HSE06+SOC gives conduction-band electrons in Rb2GeSi3O9 (P63/m, No. 176) a Seebeck coefficient at 300 K (doping 1e+18 per cm³) of -388 μV/K, a Seebeck coefficient at 300 K (doping 1e+19 per cm³) of -198 μV/K and a Seebeck coefficient at 300 K (doping 1e+20 per cm³) of -59 μV/K. r2SCAN+rVV10 gives C4H6AgN3 (I-42d) an electrons per atom (filled shells, Ag 4d) of 9.8, a band centre from the valence band top (filled shells, Ag 4d) of -2.65 eV, an electrons per atom (filled shells, C 2p) of 2.7, a band centre from the valence band top (filled shells, C 2p) of -5.94 eV, an electrons per atom (filled shells, N 2p) of 3.6 and a band centre from the valence band top (filled shells, N 2p) of -4.98 eV. r2SCAN+rVV10 with HSE06 band edges gives an In vacancy (V_In) in indium sesquiselenide (In2Se3) (Imm2, No. 44) (in the growth that favours it most) a formation energy with Fermi level in mid gap of 1.39 eV. DFT-r2SCAN predicts that Nd4ZnSe3 (neodymium zinc selenide) (I4/mmm, No. 139) (remark: 4f moments left out) has a magnetic moment of 0.00 μB/atom.